Calculations on CuZnSi$_{3}$N$_{5}$ (P2$_{1}$) with r2SCAN meta-GGA yield a mass density of 4.71 g/cc, a formation energy ΔE$_{cp}$ relative to the most competing phases of 110 meV per atom and a cohesive energy E$_{c}$ of 5.21 eV/atom.
Calculations on substitutional Mg on the Mo site (10-fold site) in MoAl$_{4}$ (Cm) (1 in 6) with r2SCAN meta-GGA yield a DOS near E$_{F}$ (about ±0.4 eV) of 0.282 states/eV per atom.
With r2SCAN meta-GGA, we obtain for RbNaLi$_{2}$S$_{2}$ (P4mm) a calculated VBM–CBM gap of 2.88 eV.
With r2SCAN meta-GGA, we obtain for Sr$_{3}$Zn$_{2}$Al$_{9}$ (Immm) a Zn 3d electron count per atom (filled states) of 9.9, an occupied Zn 3d band center relative to the Fermi level of -7.69 eV, an Al 3p electron count per atom (filled states) of 2.5 and an occupied Al 3p band center relative to the Fermi level of -2.82 eV.
With r2SCAN+rVV10, we obtain for CsPt$_{4}$InSn$_{4}$ (P$\bar{6}$m2) a total magnetic moment per atom of 0.00 μ_B/atom.
With HSE06 hybrid DFT, we obtain for HgZn2Te3 (Cc) a V/N of 30.9 Å3/atom.
Calculations on Ba$_{2}$Zn$_{3}$ (P$\bar{3}$m1) with PET-OMat-S (machine-learned potential) yield a lowest zone-center optical phonon frequency (negative if imaginary) of 29.94 cm^-1.
Calculations on the (10-12) surface of LaCuSn (P63/mmc) (ending in CuSn over 2 La) with r2SCAN meta-GGA yield a work function of 3.22 eV.